DFT results

rhombohedral molybdenum(IV) sulfide by r2SCAN+D3(BJ) → cell volume V (hexagonal axes) 160.3 Å³, number of formula units Z 3, volume per atom 17.81 Å³
Li1 Ti1 (P4/nmm) by r²SCAN → cell volume V 75.36 Å³, number of atoms in the cell 4, volume per atom 18.84 Å³
scandium(III) oxide (R3̄c) by PBE → cell volume (hexagonal axes, 30 atoms) 356.7 Å³
Bi1 Li2 Nb1 O6 (R3̄) by PBEsol → volume of the conventional unit cell (hexagonal axes, Z = 3) 336.6 Å³, volume per atom 11.22 Å³
Al1 Ga2 N4 Sc1 (Pmm2) by PBEsol → conventional cell volume 94.54 Å³, number of formula units Z 1
rock-salt NaCl by r2SCAN+rVV10 → conventional cell volume 171.1 Å³, number of atoms in the cell 8
As4 Ga1 K2 Zn3 (C222) by r²SCAN → unit cell volume 470.6 Å³, number of formula units Z 2, volume per atom 23.53 Å³
As1 Pd3 Sr1 (P4/nmm) by r²SCAN → unit-cell volume 195.8 Å³, number of formula units Z 2
Ca2 Sr1 Te3 (P3̄m1) by PET-OMat-S (machine-learned potential) → unit cell volume (6 atoms) 206.9 Å³
Ag1 Br1 Cl1 Cs1 (P4/nmm) by r2SCAN+rVV10 → cell volume V 264.9 Å³, number of formula units Z 2
Hf2 O1 Zr2 (P3̄m1) by mBEEF → cell volume 91.84 Å³, number of formula units Z 1, volume per atom 18.37 Å³
Cl12 Cs4 Ge1 Ti1 (R3̄m) by PET-OMat-S (machine-learned potential) → unit cell volume (hexagonal axes) 1780 Å³, number of atoms in the cell 54
ScMnSn2 (Pbam) by r²SCAN → cell volume 1008 Å³, number of formula units Z 12, volume per atom 20.99 Å³
Fe3 N2 (I4/mmm) by PBEsol → cell volume V (10 atoms) 87.74 Å³
Ti1 Zn5 (P2/m) by vdW-DF3-opt1 → cell volume V 85.14 Å³, number of formula units Z 1
Al1 Co1 Ru1 Zr1 (F4̄3m) by MACE-MPA-0 (machine-learned potential) → cell volume (Z = 4) 236.7 Å³, volume per atom 14.80 Å³
Mn1 S6 Si1 W1 (Pm) by r2SCAN+rVV10 → volume of the unit cell (Z = 2) 328.0 Å³
As1 Cu1 Ge1 Se1 (R3m) by HSE06 → unit cell volume (hexagonal axes, 12 atoms) 263.1 Å³, volume per atom 21.93 Å³
rock-salt calcia by PET-OMat-S (machine-learned potential) → unit cell volume (Z = 4) 113.4 Å³
AlB2-type yttrium diboride by PBE → unit-cell volume (3 atoms) 36.27 Å³
Ti5 V3 (P4/mmm) by PBEsol → unit cell volume (Z = 1) 121.1 Å³
Al2 Mn1 Te4 (I4̄) by r2SCAN+rVV10 → cell volume (14 atoms) 440.7 Å³
Na1 O4 Rb2 V1 (P4̄2₁m) by r²SCAN → unit-cell volume 307.8 Å³, number of atoms in the cell 16
C2 Pd3 (P31m) by r²SCAN → unit cell volume 265.8 Å³, number of formula units Z 4
Au1 Ge1 Rh2 (P4/mmm) by PET-OMat-S (machine-learned potential) → volume of the unit cell 61.12 Å³, number of atoms in the cell 4
Al2 As1 Ga1 P2 (Cm) by GFN1-xTB (tight binding) → volume of the conventional unit cell (24 atoms) 524.1 Å³
Cu2Ag (P4/nmm) by r²SCAN → unit-cell volume 84.14 Å³, number of formula units Z 2
In1 N1 Sn3 (Pm3̄m) by PBEsol → cell volume V (Z = 1) 109.0 Å³
ordered Sc₀.₅Al₀.₅N (P3m1) by SevenNet-0 (machine-learned potential) → conventional cell volume 50.11 Å³, number of atoms in the cell 4
TiMoSi2 (Pmn21) by PBEsol → unit-cell volume (8 atoms) 113.6 Å³, volume per atom 14.20 Å³
Ba1 Cu2 Mg1 P2 (P3̄m1) by PET-OMat-S (machine-learned potential) → cell volume V 113.9 Å³, number of atoms in the cell 6
Pb4SeTe3 (R-3m) by PET-MAD-S 1.6 (machine-learned potential) → unit-cell volume (hexagonal axes) 809.6 Å³, number of atoms in the cell 24